Simulation summary

HSE06 run on Gd2O2Sc [I4/mmm] (remark: another spin order may be lower) finished: magnetic moment = 15.95 μB per formula unit
r²SCAN+rVV10 run on CuMnP2Se6 [C2] finished: magnetic moment = 4.0 μB per formula unit
r²SCAN+U run on Co3O6Tl [C2/m] finished: magnetic moment = 0.00 μB per formula unit
r²SCAN+D4 run on SeTa [R-3m] finished: magnetic moment = 0.00 μB per formula unit
r²SCAN run on Nb2O6Y [Pnma] (remark: the magnetic order is undecided) finished: magnetic moment = 1.00 μB per formula unit
r²SCAN run on Ag3Sb4Tm3 [I-43d] (remark: 4f moments left out) finished: magnetic moment = 0.00 μB per formula unit
HSE06 run on MoSe6Y3 [R-3] (remark: doubtful; another spin order may be lower) finished: magnetic moment = 2.99 μB per formula unit
r²SCAN run on I3Sb [C2/m] finished: magnetic moment = 0.00 μB per formula unit